First-principles data

formula & case & method & antisite pair formation energy (nearby sites) [eV] \\
\hline
mitrofanovite Pt$_{3}$Te$_{4}$ & Pt/Te site exchange, charge: 0 & r2SCAN+rVV10 & 2.60 \\